Cr4Zn2CS in P-3m1 by r2SCAN (remark: not the ground state; doubtful: it relaxed to a cell whose proportions differ from the given one's by over 8%) => net moment per formula unit 8.98 μB
TiMo3 in Fm-3m by r2SCAN => net moment per formula unit 0.00 μB
ZrCoBi2 in P3m1 by r2SCAN => net moment per formula unit 0.00 μB
hexagonal LiTi2B6 in P6/mmm, No. 191 by PBE => net moment per formula unit 0.00 μB